Simulation summary

- orthorhombic Ba6MgZn5 (Cmmm): r2SCAN permittivity at 633 nm (ε1) -2.1, permittivity at 633 nm (ε2) 13
- cubic ScRhIr6 (Fm-3m): r2SCAN states at Fermi level with spin-orbit coupling 0.69 per eV per atom, cohesive energy with spin-orbit coupling 6.32 eV/atom
- monoclinic Ba3As2P4O16 (C2/c), Sn_As: r2SCAN with HSE06 band edges (remark: further charges may be stable) emission width at 300 K (electron capture at charge 0) 0.83 eV
- GaTeSe2 (P1): r2SCAN+rVV10 energy above hull 99 meV/atom, cohesive energy 3.08 eV/atom, density 4.95 g/cm³, formation energy with spin-orbit coupling -0.345 eV/atom
- Y2Cu2Ga (Cmmm), (110) surface, 11.6 Å film: r2SCAN mean distance to the nearest neighbour 2.653 Å, distance between the film's outermost nuclei 10.28 Å, shortest distance between two atoms 2.462 Å
- rhombohedral AgSnTe2 (R-3m): r2SCAN+rVV10 mean interband ε2 from 800 to 2500 nm 7.6
- tetragonal TaCo4Si5 (P4/mmm), on the lattice of TaCo4Al5: optB86b-vdW net moment 0.16 μB/atom
- tetragonal Sc5Ni2Sb (I4/mcm): r2SCAN elastic constant (C11) 102 GPa, elastic constant (C12) 66.2 GPa, elastic constant (C13) 72.1 GPa, elastic constant (C33) 93.2 GPa, elastic constant (C44) 47.1 GPa, elastic constant (C66) 17.5 GPa
- TiNbZn6 (P4/mmm): r2SCAN plasma frequency 2.75 eV, rms Fermi velocity 3.25 ×10⁵ m/s, resistivity times mean free path 23.1 ×10⁻¹⁶ Ω m², lowest plasma frequency 2.73 eV, highest plasma frequency 2.80 eV, resistivity times mean free path along best axis 22.8 ×10⁻¹⁶ Ω m²
- tetragonal AgTe3 (I4/mmm), start: r²SCAN: G0W0 from r2SCAN lifetime of electrons at 2 eV by G0W0 6.6 fs, inelastic mean free path of electrons at 2 eV by G0W0 6.6 nm, lifetime of holes at 2 eV by G0W0 5.0 fs, inelastic mean free path of holes at 2 eV by G0W0 4.8 nm, inelastic mean free path of electrons at 5 eV by G0W0 3.8 nm
- monoclinic MgMn3CrO8 (Cm): r2SCAN+U calculated least direct gap 1.32 eV
- monoclinic Sc8IrSn2 (C2/m): r2SCAN states at the Fermi level per eV per atom of its element (Sc 3d) 0.81, states at the Fermi level per eV per atom of its element (Ir 5d) 0.15, states at the Fermi level per eV per atom of its element (Sn 5s) 0.008, states at the Fermi level per eV per atom of its element (Sn 5p) 0.12
- orthorhombic TlNiO3 (Pnma): HSE06 sizes of the largest moments within atomic spheres (Ni) 1.20 μB
- monoclinic Ca3Al2TiO8 (P2_1): r2SCAN electron density of states mass 3.1 m_e, effective density of conduction states at 300 K 1.4e+20 per cm³, distance to the next conduction band 0.03 eV, hole mass 1.7 m_e, hole density of states mass 3.1 m_e, effective density of valence states at 300 K 1.4e+20 per cm³
- tetragonal CaRh2Ga2 (I4/mmm): r2SCAN electrons per atom (filled shells, Rh 4d) 8.5, band centre from the Fermi level (filled shells, Rh 4d) -2.42 eV, electrons per atom (filled shells, Ga 4s) 1.2, band centre from the Fermi level (filled shells, Ga 4s) -6.91 eV, electrons per atom (filled shells, Ga 4p) 2.3, band centre from the Fermi level (filled shells, Ga 4p) -2.93 eV
- hexagonal Nb2PdGa3 (P6_3/mmc): r2SCAN plasma frequency 2.92 eV, rms Fermi velocity 4.26 ×10⁵ m/s, resistivity times mean free path 26.0 ×10⁻¹⁶ Ω m², lowest plasma frequency 2.46 eV, highest plasma frequency 3.68 eV, resistivity times mean free path along best axis 17.1 ×10⁻¹⁶ Ω m²